Computed values

## Mg3Cd4ZnO8 (space group Pmm2), neutral Cd vacancy (site 2 of 3), 32-atom cell
r2SCAN meta-GGA results
remark: doubtful: the moment doesn't fit the electron count, so bands are partly filled on this k-mesh
total magnetic moment per cell: 1.75 Bohr magnetons
maximum local spin moment: 0.246 Bohr magnetons

## vanadyl difluoride (VOF2) (space group P2_1/c, #14), Cl substituting for O, substituted fraction x = 1/8
r2SCAN meta-GGA results
total magnetic moment per cell: 9 Bohr magnetons
maximum local spin moment: 1.451 Bohr magnetons

## K2NaSbCl6 (space group R3), neutral K vacancy (site 1 of 2), 30-atom cell
DFT (PBEsol) results
total magnetic moment per cell: 1 Bohr magnetons
maximum local spin moment: 0.198 Bohr magnetons

## ScAsO3 (space group R3m), Si substituting for As, 1 in 7
DFT (PBEsol) results
total magnetic moment per cell: 1 Bohr magnetons
maximum local spin moment: 0.282 Bohr magnetons

## α-AgGaO2 (space group R-3m), Fe substituting for Ga, 1 in 13
OFR2 results
total magnetic moment per cell: 1 Bohr magnetons
maximum local spin moment: 1.040 Bohr magnetons

## Mn2SnS4 (space group Cmmm), Br substituting for S (5-fold site), 1 in 16
N12-SX results
remark: doubtful
total magnetic moment per cell: 0.249 Bohr magnetons
maximum local spin moment: 4.323 Bohr magnetons

## YInAl6N8 (space group Pm, #6), neutral vacancy on the N sublattice (site 2 of 8), calculated in a cell of 32 atoms
r2SCAN meta-GGA results
total magnetic moment per cell: 1 Bohr magnetons
maximum local spin moment: 0.111 Bohr magnetons

## VB2F8 (space group C2/m, #12), O substituting for F (site 3 of 3), dopant: O, 6.25%
r2SCAN+D3(BJ) results
total magnetic moment per cell: 5 Bohr magnetons
maximum local spin moment: 2.435 Bohr magnetons

## N2H3I3 (space group P2_1/m, #11), neutral vacancy on the I sublattice (site 2 of 3), calculated in a cell of 32 atoms
rVV10 results
remark: doubtful: the cell isn't fully relaxed
total magnetic moment per cell: 1 Bohr magnetons
maximum local spin moment: 0.522 Bohr magnetons

## In6GaPAs6 (space group Imm2), Mg substituting for In (site 4 of 6), 1 in 12
r2SCAN+D3(BJ) results
remark: doubtful
total magnetic moment per cell: 0.340 Bohr magnetons
maximum local spin moment: 0.042 Bohr magnetons

## ordered CdS0.625Se0.125Te0.25 (space group Pmm2, #25), P substituting for Te, substituted fraction x = 1/4
DFT (PBEsol) results
remark: doubtful: the moment doesn't fit the electron count, so bands are partly filled on this k-mesh
total magnetic moment per cell: 0.667 Bohr magnetons
maximum local spin moment: 0.170 Bohr magnetons

## ordered Cd0.5Hg0.25Zn0.25S (space group Pm, #6), Cu substituting for Hg, substituted fraction x = 1/4
r2SCAN meta-GGA results
total magnetic moment per cell: 0.969 Bohr magnetons
maximum local spin moment: 0.374 Bohr magnetons

## Al6C3N2 (space group R-3m), Ir substituting for Al (next to 1 N), 1 in 24
TM results
remark: doubtful: the moment doesn't fit the electron count, so bands are partly filled on this k-mesh
total magnetic moment per cell: 0.904 Bohr magnetons
maximum local spin moment: 0.355 Bohr magnetons

## wurtzite beryllia (space group P6_3mc, #186), Sb substituting for Be, substituted fraction x = 1/24
DFT-LDA results
total magnetic moment per cell: 1 Bohr magnetons
maximum local spin moment: 0.266 Bohr magnetons